Computed values

Task: estimate the r²SCAN+rVV10 result for Li2AlBr5 (No. 58).
Answer: mean Bader charge on lithium atoms 0.90 e, mean Bader charge on aluminum atoms 2.36 e and mean Bader charge on bromine atoms -0.83 e

Q: What does DFT (r2SCAN) give for ZnSeO4 (Pnma)?
A: The mean Bader charge on zinc atoms is 1.47 e, the mean Bader charge on selenium atoms is 3.00 e and the mean Bader charge on oxygen atoms is -1.12 e.

Q: What does r²SCAN+rVV10 give for NiRhSe4 (No. 10)?
A: The mean Bader charge on nickel atoms is 0.48 e, the mean Bader charge on rhodium atoms is 0.31 e and the mean Bader charge on selenium atoms is -0.20 e.

Q: What does DFT (r2SCAN) give for LaInGe (No. 63)?
A: The mean Bader charge on lanthanum atoms is 1.39 e, the mean Bader charge on indium atoms is -0.22 e and the mean Bader charge on germanium atoms is -1.17 e.

Task: estimate the r²SCAN+rVV10 result for Cs3Np3SnSe8 (R-3m).
Answer: mean Bader charge on cesium atoms 0.79 e, mean Bader charge on neptunium atoms 1.84 e, mean Bader charge on tin atoms 1.14 e and mean Bader charge on selenium atoms -1.13 e

Task: estimate the r²SCAN+rVV10 result for Y2MnTe4 (No. 227).
Answer: mean Bader charge on yttrium atoms 1.87 e, mean Bader charge on manganese atoms 1.03 e and mean Bader charge on tellurium atoms -1.19 e

Q: What does DFT (r2SCAN) give for η-Mo3Fe3N (No. 227)?
A: The mean Bader charge on molybdenum atoms is 0.62 e, the mean Bader charge on iron atoms is -0.09 e and the mean Bader charge on nitrogen atoms is -1.57 e.

Q: What does DFT (r2SCAN) give for Ce3(BO3)S3 (No. 2)?
A: The mean Bader charge on cerium atoms is 2.01 e, the mean Bader charge on boron atoms is 2.40 e, the mean Bader charge on oxygen atoms is -1.54 e and the mean Bader charge on sulfur atoms is -1.27 e.

Task: estimate the DFT (r2SCAN) result for NaBa4Ru3O12 (No. 186).
Answer: mean Bader charge on sodium atoms 0.87 e, mean Bader charge on barium atoms 1.62 e, mean Bader charge on ruthenium atoms 2.03 e and mean Bader charge on oxygen atoms -1.12 e

Task: estimate the DFT (r2SCAN) result for Ba2Pd5P4 (No. 69).
Answer: mean Bader charge on barium atoms 1.33 e, mean Bader charge on palladium atoms -0.19 e and mean Bader charge on phosphorus atoms -0.42 e

Q: What does DFT (r2SCAN) give for Ti2Ge (P63/mmc)?
A: The mean Bader charge on titanium atoms is 0.86 e and the mean Bader charge on germanium atoms is -1.73 e.

Q: What does DFT (r2SCAN) give for ErCoGa5 (P4/mmm)?
A: The mean Bader charge on erbium atoms is 1.40 e, the mean Bader charge on cobalt atoms is -0.57 e and the mean Bader charge on gallium atoms is -0.17 e.

Q: What does DFT (r2SCAN) give for PdPtIn (No. 12)?
A: The mean Bader charge on palladium atoms is -0.28 e, the mean Bader charge on platinum atoms is -0.62 e and the mean Bader charge on indium atoms is 0.89 e.